Simulation summary

the study of a defect in HSE06 (with r²SCAN's lattice and size correction) gives Al on Be's site in ZnBeAsN3 (Cc) a HSE06 depth of the Al donor level below the CBM of 0.74 eV, an acceptor transition level of the defect above the valence band maximum (HSE06) of 3.59 eV and a HSE06-calculated depth ΔE of the deepest defect level from the closer of Ec and Ev of 0.74 eV.